formula, symmetry, method, result
HfSi2N4, Pm, MACE-MPA-0 (machine-learned potential), conventional cell volume (14 atoms) 171.7 Å³
Y4AsBi2Sb, Cmmm, PET-MAD-S 1.6 (machine-learned potential), cell volume V (16 atoms) 468.7 Å³
ordered In0.75Ga0.25P, I-42m, r2SCAN+rVV10, unit cell volume (16 atoms) 384.2 Å³
scandium titanium oxide (ScTiO3), R-3, r2SCAN, volume of the conventional unit cell (hexagonal axes) 332.7 Å³; number of atoms in the cell 30; volume per atom 11.09 Å³